DFT results

r²SCAN+U run on CoMnFe(PO4)3 in Pm, monoclinic finished: volume of the conventional unit cell (72 atoms) = 817.9 Å³